Simulation summary

Compound & Symmetry & Method & Result \\
\hline
CaIrZnAl & Cmc21 & r2SCAN & energy above the hull (EAH) 86 meV atom⁻¹; cohesive energy per atom 4.14 eV atom⁻¹; DOS at E_F 0.51 per eV per atom; γ_bare 4.80 mJ/(mol K²); crystallographic density D_x 6.85 g/cc; DFT+SOC formation energy -0.562 eV atom⁻¹ \\
tetragonal TbCu4Al8 & I4/mmm & r2SCAN & energy above the hull (EAH) 0.0 meV atom⁻¹; DOS at E_F 0.25 per eV per atom; γ_bare 7.7 mJ/(mol K²); crystallographic density D_x 5.37 g/cc \\
orthorhombic NbV6W5 & Immm & r2SCAN & energy above the hull (EAH) 38 meV atom⁻¹; cohesive energy per atom 6.24 eV atom⁻¹; DOS at E_F 1.00 per eV per atom; γ_bare 28.3 mJ/(mol K²); crystallographic density D_x 12.49 g/cc; DFT+SOC formation energy -0.041 eV atom⁻¹ \\
Hf3Ni4Si2 & P-62m & r2SCAN & energy above the hull (EAH) 77 meV atom⁻¹; cohesive energy per atom 5.92 eV atom⁻¹; DOS at E_F 0.83 per eV per atom; γ_bare 17.64 mJ/(mol K²); crystallographic density D_x 10.64 g/cc; DFT+SOC formation energy -0.699 eV atom⁻¹ \\
rhombohedral Ce6US12 & R-3 & r2SCAN+rVV10 & energy above the hull (EAH) 34 meV atom⁻¹; cohesive energy per atom 5.84 eV atom⁻¹; DOS at E_F 1.05 per eV per atom; γ_bare 47.1 mJ/(mol K²); crystallographic density D_x 4.89 g/cc; DFT+SOC formation energy -2.215 eV atom⁻¹ \\
cubic TiFeCuGa & F-43m & r2SCAN & energy above the hull (EAH) 64 meV atom⁻¹; cohesive energy per atom 4.25 eV atom⁻¹; DOS at E_F 0.57 per eV per atom; γ_bare 5.36 mJ/(mol K²); crystallographic density D_x 7.50 g/cc \\
rhombohedral Y8ZnTe4S3 & R-3m & r2SCAN+rVV10 & energy above the hull (EAH) 34 meV atom⁻¹; cohesive energy per atom 5.18 eV atom⁻¹; DOS at E_F 0.55 per eV per atom; γ_bare 20.8 mJ/(mol K²); crystallographic density D_x 5.66 g/cc; DFT+SOC formation energy -1.698 eV atom⁻¹ \\
orthorhombic Hf5ZrZn6 & Immm & r2SCAN & energy above the hull (EAH) 17 meV atom⁻¹; cohesive energy per atom 4.11 eV atom⁻¹; DOS at E_F 0.22 per eV per atom; γ_bare 6.1 mJ/(mol K²); crystallographic density D_x 10.73 g/cc; DFT+SOC formation energy -0.251 eV atom⁻¹ \\
orthorhombic Sc6MgZn5 & Immm & r2SCAN & energy above the hull (EAH) 12 meV atom⁻¹; cohesive energy per atom 3.10 eV atom⁻¹; DOS at E_F 0.77 per eV per atom; γ_bare 21.7 mJ/(mol K²); crystallographic density D_x 4.49 g/cc \\
LaIr2Sn4 & Pnma & r2SCAN & energy above the hull (EAH) 0.0 meV atom⁻¹; cohesive energy per atom 5.06 eV atom⁻¹; DOS at E_F 0.25 per eV per atom; γ_bare 4.20 mJ/(mol K²); crystallographic density D_x 10.88 g/cc; DFT+SOC formation energy -0.592 eV atom⁻¹ \\
monoclinic Fe2NbTe3 & P21/m & r2SCAN+rVV10 & energy above the hull (EAH) 21 meV atom⁻¹; cohesive energy per atom 4.31 eV atom⁻¹; DOS at E_F 0.21 per eV per atom; γ_bare 2.94 mJ/(mol K²); crystallographic density D_x 6.74 g/cc; DFT+SOC formation energy -0.280 eV atom⁻¹ \\
monoclinic La2CoRhO6 & C2/m & r2SCAN+U & energy above the hull (EAH) 10 meV atom⁻¹; DOS at E_F 0.07 per eV per atom; γ_bare 1.8 mJ/(mol K²); crystallographic density D_x 7.21 g/cc \\